Computed values

WPd$_3$ (space group I4/mmm, tetragonal)
functional: r2SCAN
net magnetic moment: 0.0 μB/atom

Ta$_2$Mn$_{21}$C$_6$ (space group Fmm2, orthorhombic)
functional: r2SCAN
net magnetic moment: 1.0 μB/atom

Ag$_2$HgF$_6$ (space group P$\bar{1}$, triclinic)
functional: r2SCAN+rVV10
net magnetic moment: 0.0 μB/atom

La$_5$Si$_2$Te$_2$ (space group Cmce, orthorhombic)
functional: r2SCAN+rVV10
net magnetic moment: 0.0 μB/atom

β-Cu2P2O7 (space group C2/m)
functional: r2SCAN
net magnetic moment: 0.0 μB/atom

La$_3$Fe$_{13}$B$_2$ (space group P6/mmm, hexagonal)
functional: r2SCAN
net magnetic moment: 1.6 μB/atom

TiCrNiAl (space group F$\bar{4}$3m, cubic), +2.4% uniaxial strain along [001]
functional: HSE06
net magnetic moment: 1.2 μB/atom

TiTa$_{14}$W (space group Cmmm, orthorhombic)
functional: r2SCAN
net magnetic moment: 0.0 μB/atom

TlPbCo$_2$Cl$_8$ (space group R$\bar{3}$, rhombohedral)
functional: r2SCAN+U+rVV10
net magnetic moment: 0.6 μB/atom

Na$_3$Cd$_2$ZrO$_6$ (space group C2/m, monoclinic)
functional: r2SCAN
net magnetic moment: 0.1 μB/atom

CrPtF$_6$ (space group P$\bar{3}$1c, trigonal)
functional: r2SCAN+rVV10
net magnetic moment: 0.5 μB/atom

PuGe$_3$ (space group Pm$\bar{3}$m, cubic)
functional: r2SCAN
remark: not the ground state
net magnetic moment: 1.3 μB/atom